{"formula": "RbKIn2Te4", "sg": "I422", "xc": "r2SCAN+rVV10", "electric field gradient Vzz at Rb [×10²¹ V/m²]": 3.61, "rubidium electric field gradient (EFG) asymmetry parameter": 0.00, "magnitude of CQ(Rb) [MHz]": 11.6, "highest-frequency Rb NQR line [MHz]": 5.82, "electric field gradient Vzz at K [×10²¹ V/m²]": 1.42, "potassium electric field gradient (EFG) asymmetry parameter": 0.00}
{"formula": "La3MgRh8", "sg": "R3m", "xc": "DFT-r2SCAN", "electric field gradient Vzz at Mg [×10²¹ V/m²]": -0.20, "magnesium electric field gradient (EFG) asymmetry parameter": 0.00, "magnitude of CQ(Mg) [MHz]": 0.986, "highest-frequency Mg NQR line [MHz]": 0.296}
{"formula": "Sr2BeSi2O7", "sg": "P-421m", "xc": "DFT-r2SCAN", "electric field gradient Vzz at Sr [×10²¹ V/m²]": 5.06, "strontium electric field gradient (EFG) asymmetry parameter": 0.97, "magnitude of CQ(Sr) [MHz]": 37.3, "highest-frequency Sr NQR line [MHz]": 5.72, "electric field gradient Vzz at Be [×10²¹ V/m²]": 0.24, "beryllium electric field gradient (EFG) asymmetry parameter": 0.00}
{"formula": "ZrSiTe", "sg": "P4/nmm", "xc": "r2SCAN+rVV10", "electric field gradient Vzz at Zr [×10²¹ V/m²]": 2.23, "zirconium electric field gradient (EFG) asymmetry parameter": 0.00, "magnitude of CQ(Zr) [MHz]": 9.51, "highest-frequency Zr NQR line [MHz]": 2.85, "electric field gradient Vzz at Si [×10²¹ V/m²]": -6.08, "silicon electric field gradient (EFG) asymmetry parameter": 0.00}
{"formula": "ScHf5Zr3", "sg": "P63/mcm", "xc": "DFT-r2SCAN", "electric field gradient Vzz at Sc [×10²¹ V/m²]": -0.01, "electric field gradient Vzz at Zr [×10²¹ V/m²]": -6.22, "zirconium electric field gradient (EFG) asymmetry parameter": 0.75, "magnitude of CQ(Zr) [MHz]": 26.5, "highest-frequency Zr NQR line [MHz]": 7.30}
{"formula": "KLiPuCl6", "sg": "P-31c", "xc": "r2SCAN+U", "electric field gradient Vzz at K [×10²¹ V/m²]": -0.59, "potassium electric field gradient (EFG) asymmetry parameter": 0.19, "magnitude of CQ(K) [MHz]": 0.854, "highest-frequency K NQR line [MHz]": 0.430, "electric field gradient Vzz at Li [×10²¹ V/m²]": -0.015, "lithium electric field gradient (EFG) asymmetry parameter": 0.70}
{"formula": "CaNi3Sn2", "sg": "P63/mmc", "xc": "DFT-r2SCAN", "electric field gradient Vzz at Ca [×10²¹ V/m²]": -0.84, "calcium electric field gradient (EFG) asymmetry parameter": 0.00, "magnitude of CQ(Ca) [MHz]": 0.831, "highest-frequency Ca NQR line [MHz]": 0.178, "electric field gradient Vzz at Sn [×10²¹ V/m²]": 4.23, "tin electric field gradient (EFG) asymmetry parameter": 0.00}
{"formula": "Ca2CoPt3Ge4", "sg": "P-4m2", "xc": "DFT-r2SCAN", "electric field gradient Vzz at Ca [×10²¹ V/m²]": 0.85, "calcium electric field gradient (EFG) asymmetry parameter": 0.02, "magnitude of CQ(Ca) [MHz]": 0.843, "highest-frequency Ca NQR line [MHz]": 0.181, "cobalt electric field gradient (EFG) asymmetry parameter": 0.06}
{"formula": "Mg2Mn3ScS8", "sg": "C2/m", "xc": "DFT-r2SCAN", "electric field gradient Vzz at Mg [×10²¹ V/m²]": 0.42, "magnesium electric field gradient (EFG) asymmetry parameter": 0.51, "magnitude of CQ(Mg) [MHz]": 2.02, "highest-frequency Mg NQR line [MHz]": 0.580, "electric field gradient Vzz at Sc [×10²¹ V/m²]": -1.34, "scandium electric field gradient (EFG) asymmetry parameter": 0.12}
{"formula": "V4GaSnC2", "sg": "P-6m2", "xc": "DFT-r2SCAN", "electric field gradient Vzz at C [×10²¹ V/m²]": 0.12, "carbon electric field gradient (EFG) asymmetry parameter": 0.06}
{"formula": "MgMn2Ge4O12", "sg": "C2", "xc": "r2SCAN+U", "electric field gradient Vzz at Mg [×10²¹ V/m²]": 1.57, "magnesium electric field gradient (EFG) asymmetry parameter": 0.93, "magnitude of CQ(Mg) [MHz]": 7.56, "highest-frequency Mg NQR line [MHz]": 2.02}
{"formula": "ZrTi2Te", "sg": "Cmcm", "xc": "DFT-r2SCAN", "electric field gradient Vzz at Zr [×10²¹ V/m²]": 7.43, "zirconium electric field gradient (EFG) asymmetry parameter": 0.17, "magnitude of CQ(Zr) [MHz]": 31.6, "highest-frequency Zr NQR line [MHz]": 9.43, "electric field gradient Vzz at Ti [×10²¹ V/m²]": -1.93, "titanium electric field gradient (EFG) asymmetry parameter": 0.45}
{"formula": "Rb6Au3IBr2", "sg": "C2/m", "xc": "r2SCAN+rVV10", "electric field gradient Vzz at I [×10²¹ V/m²]": -1.84, "iodine electric field gradient (EFG) asymmetry parameter": 0.22, "magnitude of CQ(I) [MHz]": 30.7, "highest-frequency I NQR line [MHz]": 9.11, "electric field gradient Vzz at Br [×10²¹ V/m²]": -0.72, "bromine electric field gradient (EFG) asymmetry parameter": 0.85}
{"formula": "FrPoF6", "sg": "R-3m", "xc": "DFT-r2SCAN", "electric field gradient Vzz at Fr [×10²¹ V/m²]": 11.7, "francium electric field gradient (EFG) asymmetry parameter": 0.00, "electric field gradient Vzz at Po [×10²¹ V/m²]": -4.31, "polonium electric field gradient (EFG) asymmetry parameter": 0.00, "electric field gradient Vzz at F [×10²¹ V/m²]": 15.1, "fluorine electric field gradient (EFG) asymmetry parameter": 0.06}
{"formula": "Cs2AgScI6", "sg": "Fm-3m", "xc": "r2SCAN+rVV10", "electric field gradient Vzz at Cs [×10²¹ V/m²]": 0.00, "electric field gradient Vzz at Ag [×10²¹ V/m²]": 0.00, "electric field gradient Vzz at Sc [×10²¹ V/m²]": 0.00, "electric field gradient Vzz at I [×10²¹ V/m²]": 28.3, "iodine electric field gradient (EFG) asymmetry parameter": 0.00, "magnitude of CQ(I) [MHz]": 471}
{"formula": "Ba2SnO2Se2", "sg": "I4/mmm", "xc": "DFT-r2SCAN", "electric field gradient Vzz at O [×10²¹ V/m²]": 11.1, "oxygen electric field gradient (EFG) asymmetry parameter": 0.18, "magnitude of CQ(O) [MHz]": 6.88, "highest-frequency O NQR line [MHz]": 2.05, "electric field gradient Vzz at Se [×10²¹ V/m²]": 32.3, "selenium electric field gradient (EFG) asymmetry parameter": 0.00}
{"formula": "ZrRhAuZn", "sg": "I-4m2", "xc": "DFT-r2SCAN", "electric field gradient Vzz at Zr [×10²¹ V/m²]": -0.19, "zirconium electric field gradient (EFG) asymmetry parameter": 0.00, "magnitude of CQ(Zr) [MHz]": 0.803, "highest-frequency Zr NQR line [MHz]": 0.241, "electric field gradient Vzz at Rh [×10²¹ V/m²]": -5.35, "rhodium electric field gradient (EFG) asymmetry parameter": 0.00}
{"formula": "LiPdIO6", "sg": "P-31c", "xc": "DFT-r2SCAN", "electric field gradient Vzz at Li [×10²¹ V/m²]": -0.025, "lithium electric field gradient (EFG) asymmetry parameter": 0.00, "magnitude of CQ(Li) [MHz]": 0.024, "highest-frequency Li NQR line [MHz]": 0.012, "electric field gradient Vzz at I [×10²¹ V/m²]": 6.24, "iodine electric field gradient (EFG) asymmetry parameter": 0.00}
{"formula": "Tl3MnAl2Te6", "sg": "C2/m", "xc": "r2SCAN+rVV10", "electric field gradient Vzz at Mn [×10²¹ V/m²]": 0.11, "manganese electric field gradient (EFG) asymmetry parameter": 0.01, "magnitude of CQ(Mn) [MHz]": 0.864, "highest-frequency Mn NQR line [MHz]": 0.259, "electric field gradient Vzz at Al [×10²¹ V/m²]": 0.23, "aluminum electric field gradient (EFG) asymmetry parameter": 0.34}
{"formula": "LaMg4Si2", "sg": "P42/mnm", "xc": "DFT-r2SCAN", "electric field gradient Vzz at La [×10²¹ V/m²]": 4.23, "lanthanum electric field gradient (EFG) asymmetry parameter": 0.14, "magnitude of CQ(La) [MHz]": 21.1, "highest-frequency La NQR line [MHz]": 4.50, "electric field gradient Vzz at Mg [×10²¹ V/m²]": -0.44, "magnesium electric field gradient (EFG) asymmetry parameter": 0.24}
{"formula": "Ca3Al2As4", "sg": "Pnnm", "xc": "DFT-r2SCAN", "electric field gradient Vzz at Al [×10²¹ V/m²]": -0.82, "aluminum electric field gradient (EFG) asymmetry parameter": 0.60, "magnitude of CQ(Al) [MHz]": 2.92, "highest-frequency Al NQR line [MHz]": 0.826}
{"formula": "Y2Ni3Cu", "sg": "P63/mmc", "xc": "DFT-r2SCAN", "electric field gradient Vzz at Y [×10²¹ V/m²]": 0.28, "yttrium electric field gradient (EFG) asymmetry parameter": 0.00, "electric field gradient Vzz at Ni [×10²¹ V/m²]": -2.68, "nickel electric field gradient (EFG) asymmetry parameter": 0.19, "magnitude of CQ(Ni) [MHz]": 10.5, "highest-frequency Ni NQR line [MHz]": 5.27}
{"formula": "Ba3MgAg3", "sg": "C2/m", "xc": "DFT-r2SCAN", "electric field gradient Vzz at Mg [×10²¹ V/m²]": 0.31, "magnesium electric field gradient (EFG) asymmetry parameter": 0.79, "magnitude of CQ(Mg) [MHz]": 1.49, "highest-frequency Mg NQR line [MHz]": 0.409}
{"formula": "YAu4Al2", "sg": "Pnma", "xc": "DFT-r2SCAN", "electric field gradient Vzz at Y [×10²¹ V/m²]": 4.65, "yttrium electric field gradient (EFG) asymmetry parameter": 0.56}